Simulation summary

| Formula | Space group | Functional | Result |
|---|---|---|---|
| calcium-ferrite-type Co2CaO4 | - | GGA-PBEsol | conventional cell volume 256.7 Å³; number of atoms in the cell 28 |
| Cd3MgS2Se2 | No. 156 | DFT-LDA | conventional cell volume 204.5 Å³; number of formula units Z 1; volume per atom 25.56 Å³ |
| Ga6Ir4La | No. 187 | r²SCAN | conventional cell volume 184.7 Å³; number of atoms in the cell 11; volume per atom 16.79 Å³ |
| ordered SnS0.5Se0.5 | No. 166 | PET-OMAD-S (machine-learned potential) | conventional cell volume (hexagonal axes, 12 atoms) 299.1 Å³; volume per atom 24.92 Å³ |
| RuCaO3 | No. 140 | GGA-PBEsol | conventional cell volume (20 atoms) 225.8 Å³ |
| CuYOSe | No. 129 | r²SCAN | conventional cell volume 131.0 Å³; number of formula units Z 2; volume per atom 16.37 Å³ |
| Zn2KRbAsP | No. 156 | r2SCAN+rVV10 | conventional cell volume 154.3 Å³; number of formula units Z 1 |
| GaAl3SrBaO8 | No. 143 | rMS-RPBEl | conventional cell volume 201.0 Å³; number of formula units Z 1; volume per atom 14.36 Å³ |
| PbLa3O2 | No. 69 | GGA-PBEsol | conventional cell volume (24 atoms) 555.2 Å³ |
| Si4GeSn3 | No. 8 | GGA-PBEsol | conventional cell volume 405.2 Å³; number of formula units Z 2 |
| SnTiPb2O6 | No. 123 | GGA-PBE | conventional cell volume 132.6 Å³; number of formula units Z 1 |
| CuPdTi4 | No. 123 | OFR2 | conventional cell volume (Z = 1) 92.22 Å³ |
| AlSe | No. 166 | r2SCAN+D3(BJ) | conventional cell volume (hexagonal axes) 299.2 Å³; number of formula units Z 6; volume per atom 24.94 Å³ |
| ScMg4Sr | No. 216 | HSE | conventional cell volume (24 atoms) 649.0 Å³ |
| gamma-TiCu | P4/nmm | SCAN | conventional cell volume (Z = 2) 55.60 Å³; volume per atom 13.90 Å³ |
| ThCu2Sr2Se5 | No. 12 | r2SCAN+rVV10 | conventional cell volume 493.4 Å³; number of atoms in the cell 20; volume per atom 24.67 Å³ |
| Na4OBrI | No. 107 | HSE | conventional cell volume 328.0 Å³; number of atoms in the cell 14; volume per atom 23.43 Å³ |
| BeTe | No. 194 | HSE06+D3 | conventional cell volume 71.88 Å³; number of formula units Z 2 |
| NbTa2K3S9 | No. 123 | GGA-PBEsol | conventional cell volume 333.9 Å³; number of formula units Z 1 |
| V15Co | Cmmm | r²SCAN | conventional cell volume (Z = 2) 415.1 Å³ |
| SnZn2S4 | No. 82 | r2SCANh | conventional cell volume 313.0 Å³; number of formula units Z 2 |
| wurtzite-kesterite ZnAg2SiS4 | - | r2SCAN+rVV10 | conventional cell volume (Z = 2) 328.6 Å³ |
| Y4Ir3Au | P4/mmm | r²SCAN | conventional cell volume (8 atoms) 165.8 Å³ |
| TmCuPb | P63mc | r²SCAN | conventional cell volume 129.4 Å³; number of atoms in the cell 6 |
| V2CaO6 | No. 12 | GGA-PBEsol | conventional cell volume (Z = 2) 261.6 Å³; volume per atom 14.53 Å³ |
| Zr2VB4 | Immm | r²SCAN | conventional cell volume 154.5 Å³; number of atoms in the cell 14 |
| AgCe2O2S2 | No. 164 | r²SCAN | conventional cell volume 150.6 Å³; number of formula units Z 1 |
| Al2NiGeO6 | No. 146 | r2SCAN+U | conventional cell volume (hexagonal axes, Z = 3) 269.7 Å³ |
| Al5Mg3Sr4 | No. 194 | r2SCAN+rVV10 | conventional cell volume 624.7 Å³; number of atoms in the cell 24 |
| V2AlTiC4 | No. 12 | r²SCAN | conventional cell volume 148.9 Å³; number of atoms in the cell 16 |
| Ga5InP5Sb | No. 156 | DFT-LDA | conventional cell volume (12 atoms) 261.0 Å³ |
| Co2ScSi2 | I4/mmm | rev-vdW-DF2 | conventional cell volume 134.8 Å³; number of formula units Z 2 |